Simulation summary

Compound & Space group & Method & E$_{hull}$ [meV/atom] & Cohesive energy (E$_{coh}$) [eV atom⁻¹] & Crystal density [g cm⁻³] & Formation energy with SOC [eV atom⁻¹] \\
\hline
Pb5GeBr12 & C2/m & r2SCAN+rVV10 & 41 & 3.01 & 5.60 & -0.853 \\